Calculated properties

* BaZnPF in P4/nmm, F_P defect, in the growth limit that most favours this defect: r2SCAN with HSE06 band edges (remark: further charges may be stable) energy of formation for net charge 0 with the electron chemical potential at the VBM 1.70 eV
* Mo12NiSi3 in Pmmm: r2SCAN+rVV10 bulk elastic modulus 271 GPa
* RbBiO2 in C2/c: derived from AMSET without the carriers' screening of phonons (r2SCAN's bands fitted to HSE06's, with spin-orbit coupling), and from the phonons' Boltzmann equation (r2SCAN+rVV10) dimensionless figure of merit at 600 K, optimised over electron concentration, with the phonon thermal conductivity scaled from 300 K 0.089
* ZnIn2CrCl6 in Cm: r2SCAN+U+rVV10 conduction-band density-of-states effective mass 6.7 m_0, effective density of states in the conduction band at 300 K 4.3e+20 per cm³, separation between the lowest conduction band and the next one of the same spin 1.33 eV, hole mass 31 m_0, hole density-of-states effective mass 16 m_0, valence-band effective DOS at 300 K 1.6e+21 per cm³
* NbO in Pm-3m: r²SCAN pressure coefficient of the highest-frequency mode 5.4 cm-1/GPa, Grüneisen parameter of the highest-frequency mode 2.78, γ_min for phonon modes with ω ≥ 50 cm-1 -0.47, modulus of volume elasticity 256 GPa
* WRu4NiAl2 in R-3m, +2.4% biaxial strain in the (10-10) plane: HSE calculated band-gap energy 0.00 eV
* Zn2GaV3O8 in R-3: r2SCAN+U phonon free energy at 50 K 70 meV/atom, phonon free energy at 100 K 69 meV/atom, phonon free energy at 200 K 62 meV/atom, phonon free energy at 298 K 49 meV/atom, phonon free energy at 600 K -29 meV/atom, phonon free energy at 1000 K -187 meV/atom
* Na2TlPuCl8 in P2/m: r2SCAN+rVV10 volume 26.9 A^3/atom
* LiBiPt2O4 in P4/nmm: r2SCAN + spin-orbit coupling bandgap (r2SCAN, SOC included) 0.44 eV
* Ca4Cu in C2/m: r²SCAN 450 nm reflectance 60 %, 550 nm reflectance 74 %, 633 nm reflectance 78 %, 650 nm reflectance 78 %
* Ga6Sn in P4/nbm, (101) surface, 9.4 Å film: HSE work function Φ 4.22 eV
* Gd2H4Te in R-3m: r²SCAN average electron effective mass 1.90 m_0